formula & symmetry & functional & volume of the unit cell [Å³] & number of atoms in the cell \\
\hline
Cu$_{2}$AgRh & #25 & DFT-HSE06 & 110.8 & 8 \\